Mo3Al2N6 (P63/mcm, hexagonal)
functional: r2SCAN+rVV10
net magnetisation: 0.00 μB per formula unit

Co3Si (Fm-3m, cubic)
functional: r2SCAN
net magnetisation: 4.30 μB per formula unit

Mn2AsBr (P3m1, trigonal)
functional: TPSS
net magnetisation: 0.01 μB per formula unit

MoTi7Ni16O32 (P-43m, cubic)
functional: HSE06
remark: the magnetic order is undecided
net magnetisation: 30.00 μB per formula unit

LaSrSi2 (Cmcm, orthorhombic)
functional: r2SCAN
net magnetisation: 0.00 μB per formula unit

AlCo (R-3m, rhombohedral)
functional: PBEsol
remark: another spin order may be lower
net magnetisation: 0.73 μB per formula unit

AuK2OI (Imma, orthorhombic)
functional: PBE
net magnetisation: 0.00 μB per formula unit

Cd3O2Cl2 (P21/c, monoclinic)
functional: r2SCAN
net magnetisation: 0.00 μB per formula unit

L12 FePd3 (Pm-3m, cubic)
functional: WC
net magnetisation: 4.26 μB per formula unit

CuAsO4 (Cmmm, orthorhombic)
functional: r2SCAN+U+rVV10
net magnetisation: 0.00 μB per formula unit

Ru4SrO12 (Im-3, cubic)
functional: r2SCAN
remark: the magnetic order is undecided
net magnetisation: 4.00 μB per formula unit

W2B3 (P63/mmc, hexagonal)
functional: r2SCAN
net magnetisation: 0.00 μB per formula unit

LaGd3O6 (P3m1)
functional: PBE
remark: another spin order may be lower
net magnetisation: 21.0 μB per formula unit

YB (R-3m, rhombohedral)
functional: r2SCAN+D4
net magnetisation: 0.00 μB per formula unit

PtNi2Rh21 (Immm, orthorhombic)
functional: PBEsol
remark: another spin order may be lower
net magnetisation: 3.09 μB per formula unit

Sc2MnSnC (P4/mmm)
functional: r2SCAN
net magnetisation: 0.00 μB per formula unit

Ir3SrB (Pm-3m, cubic)
functional: r2SCAN+rVV10
net magnetisation: 0.00 μB per formula unit

HoB4 (P4/mbm, tetragonal)
functional: PBE
remark: 4f moments left out
net magnetisation: 0.00 μB per formula unit

Bi9Cu2Pr6Ca3 (P-3, trigonal)
functional: PBE
remark: 4f moments left out
net magnetisation: 0.00 μB per formula unit

Hf2Ag3F14 (P-1, triclinic)
functional: r2SCAN
net magnetisation: 0.00 μB per formula unit

Sn2B2O7 (C2/m)
functional: r2SCAN
net magnetisation: 0.00 μB per formula unit

SnAg2SrS4 (I222, orthorhombic)
functional: r2SCAN+rVV10
net magnetisation: 0.00 μB per formula unit

Cs2Sn2Se3 (P213)
functional: r2SCAN
net magnetisation: 0.00 μB per formula unit

CrRuFe2 (P4/mmm)
functional: BEEF-vdW
remark: doubtful
net magnetisation: 2.51 μB per formula unit

SrNb3O8 (Amm2)
functional: r2SCAN
net magnetisation: 0.00 μB per formula unit

CrBe2LiO4 (R3m, rhombohedral)
functional: r2SCAN+U
net magnetisation: 0.00 μB per formula unit

YbCsI3 (Pnma, orthorhombic)
functional: r2SCAN+rVV10
net magnetisation: 0.00 μB per formula unit

Pd7B3 (P63mc, hexagonal)
functional: r2SCAN
net magnetisation: 0.00 μB per formula unit

BeIr4B2P (I4/mcm, tetragonal)
functional: PBEsol
net magnetisation: 0.00 μB per formula unit

AlZn2AsO6 (P-31m, trigonal)
functional: r2SCAN+rVV10
net magnetisation: 0.00 μB per formula unit

Hf5MnFe4 (P4/mmm)
functional: MS1
net magnetisation: 0.00 μB per formula unit

AuRhCo (P4/nmm, tetragonal)
functional: rMS-RPBEl
remark: another spin order may be lower
net magnetisation: 2.30 μB per formula unit